Calculated properties

Within AFQMC on cohesion (against r2SCAN+rVV10), MoAgAsS in Pmn2_1 is found to have a correction by AFQMC to the cohesive energy of 0.07 eV per atom.
Within AFQMC on cohesion (against r2SCAN), barium strontium bromide (BaSr2Br6) in P-31m is found to have a correction by AFQMC to the cohesive energy of 0.03 eV per atom.